Simulation summary

Formula & Space group & observed & Functional & Result \\
\hline
Re2NdB2 & Fddd & - & PET-OMat, quasi-harmonic to first order (on a structure that the potential relaxed and DFT didn't) & MLIP-predicted CLTE at room temperature, averaged over the three axes 5.4 10⁻⁶/K; axial thermal expansivity along a at room temperature using a machine-learned force field -30.7 10⁻⁶/K; linear thermal expansion coefficient along the b axis at room temperature from a machine-learned potential 0.0 10⁻⁶/K; thermal expansion coefficient along the c axis at room temperature from a machine-learned potential 47.0 10⁻⁶/K \\
ZnLi4P2 & Pmm2 & - & a learned potential, quasi-harmonic to first order, on a structure that the potential relaxed and DFT didn't & MLIP-predicted CLTE at room temperature, averaged over the three axes 24.6 10⁻⁶/K; average Grüneisen parameter at room temperature from a machine-learning potential 1.55; thermal pressure coefficient αK_T at room temperature (MLIP) 3.78 MPa/K; axial thermal expansivity along a at room temperature using a machine-learned force field 30.2 10⁻⁶/K; linear thermal expansion coefficient along the b axis at room temperature from a machine-learned potential 19.6 10⁻⁶/K; thermal expansion coefficient along the c axis at room temperature from a machine-learned potential 24.0 10⁻⁶/K \\
CdTcB4 & Pbam & - & a learned potential, quasi-harmonic to first order, on a structure that the potential relaxed and DFT didn't & MLIP-predicted CLTE at room temperature, averaged over the three axes 6.6 10⁻⁶/K; mean linear thermal expansion coefficient from 300 to 1000 K predicted by a machine-learning potential 8.2 10⁻⁶/K; average Grüneisen parameter at room temperature from a machine-learning potential 1.50; thermal pressure coefficient αK_T at room temperature (MLIP) 4.21 MPa/K; axial thermal expansivity along a at room temperature using a machine-learned force field 4.2 10⁻⁶/K; linear thermal expansion coefficient along the b axis at room temperature from a machine-learned potential 8.9 10⁻⁶/K \\
AuNaK6Se3 & P6_3mc & - & a learned potential, quasi-harmonic to first order, on a structure that the potential relaxed and DFT didn't & MLIP-predicted CLTE at room temperature, averaged over the three axes 28.6 10⁻⁶/K; average Grüneisen parameter at room temperature from a machine-learning potential 1.14; thermal pressure coefficient αK_T at room temperature (MLIP) 1.44 MPa/K; axial thermal expansivity along a at room temperature using a machine-learned force field 20.8 10⁻⁶/K; linear thermal expansion coefficient along the b axis at room temperature from a machine-learned potential 20.8 10⁻⁶/K; thermal expansion coefficient along the c axis at room temperature from a machine-learned potential 44.3 10⁻⁶/K \\
Ni3FeO4 & C2/m & - & a learned potential, quasi-harmonic to first order, on a structure that the potential relaxed and DFT didn't & MLIP-predicted CLTE at room temperature, averaged over the three axes 9.0 10⁻⁶/K; mean linear thermal expansion coefficient from 300 to 1000 K predicted by a machine-learning potential 10.5 10⁻⁶/K; average Grüneisen parameter at room temperature from a machine-learning potential 1.46; thermal pressure coefficient αK_T at room temperature (MLIP) 5.30 MPa/K \\
Hf6IrAl2 & P-62m & - & PET-MAD, quasi-harmonic to first order, on a structure that the potential relaxed and DFT didn't & MLIP-predicted CLTE at room temperature, averaged over the three axes 6.9 10⁻⁶/K; mean linear thermal expansion coefficient from 300 to 1000 K predicted by a machine-learning potential 7.2 10⁻⁶/K; axial thermal expansivity along a at room temperature using a machine-learned force field 7.4 10⁻⁶/K; linear thermal expansion coefficient along the b axis at room temperature from a machine-learned potential 7.4 10⁻⁶/K \\
theta-TaN & - & TaN (hcp): linear thermal expansion coefficient 3.6 10⁻⁶/K; TaN (phase not stated): linear thermal expansion coefficient 3.6 10⁻⁶/K (294 to 977 K, approximate) & PET-OMAD, quasi-harmonic to first order, on a structure that the potential relaxed and DFT didn't & MLIP-predicted CLTE at room temperature, averaged over the three axes 5.6 10⁻⁶/K; mean linear thermal expansion coefficient from 300 to 1000 K predicted by a machine-learning potential 6.7 10⁻⁶/K; axial thermal expansivity along a at room temperature using a machine-learned force field 6.1 10⁻⁶/K; linear thermal expansion coefficient along the b axis at room temperature from a machine-learned potential 6.1 10⁻⁶/K \\
WSiSb & C2/m & - & PET-OMAD, quasi-harmonic to first order (on a structure that the potential relaxed and DFT didn't) & MLIP-predicted CLTE at room temperature, averaged over the three axes 7.9 10⁻⁶/K; mean linear thermal expansion coefficient from 300 to 1000 K predicted by a machine-learning potential 8.3 10⁻⁶/K; average Grüneisen parameter at room temperature from a machine-learning potential 1.50 \\